First-principles data

At the r²SCAN+U+rVV10 level, BiV3O6 (P63/mcm) shows a total magnetic moment per formula unit of 0.00 μB. At the r2SCAN meta-GGA level, Ce2AgAuGe2 (P3m1) (remark: another spin order may be lower) shows a total magnetic moment per formula unit of 2.02 μB. At the HSEsol level, PbTi(BO3)2 (R-3) shows a total magnetic moment per formula unit of 0.00 μB. According to DFT (PBEsol), Ta2RuCo3Ni2 (Cmmm) (remark: another spin order may be lower) has a total magnetic moment per formula unit of 1.84 μB. At the r²SCAN+rVV10 level, stannite Cu2CdGeSe4 shows a total magnetic moment per formula unit of 0.00 μB. At the r²SCAN+rVV10 level, MnZrN (P4/nmm) shows a total magnetic moment per formula unit of 0.00 μB. At the PBE+U level, HgMn5O8 (F-43m) (remark: another spin order may be lower) shows a total magnetic moment per formula unit of 21.0 μB. According to r2SCAN meta-GGA, ScFeCo2Sb2 (Pmn21) has a total magnetic moment per formula unit of 3.0 μB. According to HSE06 hybrid DFT, CoFeBi2O8 (Cmmm) (remark: another spin order may be lower) has a total magnetic moment per formula unit of 4.91 μB. According to r2SCAN meta-GGA, SiAs2Se5 (C2/m) has a total magnetic moment per formula unit of 0.00 μB. At the HSE06 hybrid DFT level, La7Al5Ti3O24 (R3) shows a total magnetic moment per formula unit of 0.00 μB. At the r²SCAN+rVV10 level, Li6AcSb3 (R-3m) shows a total magnetic moment per formula unit of 0.00 μB. According to DFT (PBEsol), InFe2Co9N3 (P-3m1) (remark: another spin order may be lower) has a total magnetic moment per formula unit of 16.92 μB. At the r²SCAN+U level, Mn3Sn3Te2O16 (Cm) shows a total magnetic moment per formula unit of 5.00 μB. At the r2SCAN meta-GGA level, Na2MgSi (P4/nmm) shows a total magnetic moment per formula unit of 0.00 μB. According to r2SCAN meta-GGA, LiMg6MnO8 (P4/mmm) has a total magnetic moment per formula unit of 4.0 μB.